Calculated properties

crystal & space group & functional & spectral width of the hyperbolic regime [eV] & average interband dielectric loss factor ε″ over the 800–2500 nm band \\
\hline
BCo$_{4}$Nd & P6/mmm, No. 191 & r²SCAN & 0.00 & 46 \\